Calculated properties

Formula & Symmetry & Theory & Volume of the unit cell (hexagonal axes, Z = 3) [Å³] \\
\hline
rhombohedral Cr$_2$GeS$_6$V & R3 & r²SCAN & 524.4 \\